DFT results

Calculations on substitutional Be on the B site (Be$_\text{B}$) in takedaite (tricalcium diborate) with r²SCAN with HSE06 band edges (remark: further charges may be stable) yield a no. of unpaired e⁻ (charge 0) of 1 and a no. of unpaired e⁻ (charge -1) of 0.00.

Calculations on substitutional As on the Si site (As$_\text{Si}$) in monoclinic BaSi(PO$_4$)$_2$ (C2/m) with r²SCAN with HSE06 band edges yield a no. of unpaired e⁻ (charge +1) of 0.00, a no. of unpaired e⁻ (charge 0) of 1, a no. of unpaired e⁻ (charge -1) of 0.00, a no. of unpaired e⁻ (charge -2) of 1 and a no. of unpaired e⁻ (charge -3) of 0.00.

With r²SCAN with HSE06 band edges, we obtain for O on Te's site in OsTe2 (Pnnm) (remark: further charges may be stable) a no. of unpaired e⁻ (charge 0) of 0.00 and a no. of unpaired e⁻ (charge -1) of 1.

Calculations on Li on Sr's site in SrSeO4 (P21/c) with r²SCAN with HSE06 band edges yield a no. of unpaired e⁻ (charge +1) of 0.00, a no. of unpaired e⁻ (charge 0) of 1 and a no. of unpaired e⁻ (charge -1) of 0.00.